Compound; Symmetry; Method; Result; experiment
monoclinic Ba2YF8; C2/m; r2SCAN meta-GGA; "E_above_hull 94 meV atom⁻¹; cohesive energy (E_coh) 5.24 eV atom⁻¹; D(EF) 0.73 per eV per atom; bare electronic specific heat coefficient γ 18.8 mJ/(mol K²); crystallographic density Dx 5.14 g/cc"; -
hexagonal CaPt2Sn; P63/mmc; r2SCAN meta-GGA; "E_above_hull 89 meV atom⁻¹; cohesive energy (E_coh) 5.00 eV atom⁻¹; D(EF) 0.53 per eV per atom; bare electronic specific heat coefficient γ 4.96 mJ/(mol K²); crystallographic density Dx 11.21 g/cc; formation energy per atom including spin-orbit coupling -0.779 eV atom⁻¹"; -
tetragonal HfNiGa2; I4mm; r2SCAN meta-GGA; "E_above_hull 0.0 meV atom⁻¹; cohesive energy (E_coh) 4.75 eV atom⁻¹; D(EF) 0.34 per eV per atom; bare electronic specific heat coefficient γ 3.16 mJ/(mol K²); crystallographic density Dx 10.45 g/cc; formation energy per atom including spin-orbit coupling -0.575 eV atom⁻¹"; -
monoclinic Ca2ScHfO6; P21/c; r2SCAN meta-GGA; "E_above_hull 113 meV atom⁻¹; cohesive energy (E_coh) 6.49 eV atom⁻¹; D(EF) 0.73 per eV per atom; bare electronic specific heat coefficient γ 17.2 mJ/(mol K²); crystallographic density Dx 5.24 g/cc; formation energy per atom including spin-orbit coupling -3.330 eV atom⁻¹"; -
tetragonal Sr2CuAu4Sn3; P-4m2; r2SCAN meta-GGA; "E_above_hull 30 meV atom⁻¹; cohesive energy (E_coh) 3.62 eV atom⁻¹; D(EF) 0.33 per eV per atom; bare electronic specific heat coefficient γ 7.9 mJ/(mol K²); crystallographic density Dx 9.62 g/cc; formation energy per atom including spin-orbit coupling -0.538 eV atom⁻¹"; -
tetragonal La2ZrRh4As3; P-4m2; r2SCAN meta-GGA; "E_above_hull 112 meV atom⁻¹; cohesive energy (E_coh) 5.47 eV atom⁻¹; D(EF) 0.60 per eV per atom; bare electronic specific heat coefficient γ 14.1 mJ/(mol K²); crystallographic density Dx 8.71 g/cc"; -
cubic Sr3Pd6Ga2; Im-3m; r2SCAN meta-GGA; "E_above_hull 36 meV atom⁻¹; cohesive energy (E_coh) 3.94 eV atom⁻¹; D(EF) 0.41 per eV per atom; bare electronic specific heat coefficient γ 10.7 mJ/(mol K²); crystallographic density Dx 7.51 g/cc"; -
tetragonal WMn3Pd12; P4/mmm; r2SCAN meta-GGA; "E_above_hull 13 meV atom⁻¹; cohesive energy (E_coh) 4.47 eV atom⁻¹; D(EF) 0.53 per eV per atom; bare electronic specific heat coefficient γ 19.8 mJ/(mol K²); crystallographic density Dx 11.35 g/cc; formation energy per atom including spin-orbit coupling -0.284 eV atom⁻¹"; -
orthorhombic Zr3AuZn3; Imm2; r2SCAN meta-GGA; "E_above_hull 69 meV atom⁻¹; cohesive energy (E_coh) 3.91 eV atom⁻¹; D(EF) 0.63 per eV per atom; bare electronic specific heat coefficient γ 10.43 mJ/(mol K²); crystallographic density Dx 8.53 g/cc; formation energy per atom including spin-orbit coupling -0.369 eV atom⁻¹"; -
orthorhombic Cu5ZnSi; Cmcm; r2SCAN meta-GGA; "E_above_hull 62 meV atom⁻¹; cohesive energy (E_coh) 3.69 eV atom⁻¹; D(EF) 0.20 per eV per atom; bare electronic specific heat coefficient γ 3.22 mJ/(mol K²); crystallographic density Dx 7.90 g/cc"; -
monoclinic FeCo; P21/m; r2SCAN meta-GGA; "E_above_hull 55 meV atom⁻¹; cohesive energy (E_coh) 4.86 eV atom⁻¹; D(EF) 0.45 per eV per atom; bare electronic specific heat coefficient γ 2.14 mJ/(mol K²); crystallographic density Dx 8.37 g/cc"; FeCo (wairauite, Pm-3m): density 8.2 g/cm³
monoclinic Ba6RhTe2I3; C2/m; r²SCAN+rVV10; "E_above_hull 7 meV atom⁻¹; cohesive energy (E_coh) 3.95 eV atom⁻¹; D(EF) 0.66 per eV per atom; bare electronic specific heat coefficient γ 18.6 mJ/(mol K²); crystallographic density Dx 5.19 g/cc; formation energy per atom including spin-orbit coupling -1.560 eV atom⁻¹"; -